AM05 run on hexagonal BaCuP (space group P-6m2) finished: cell volume V (3 atoms) = 67.59 Å³, volume per atom = 22.53 Å³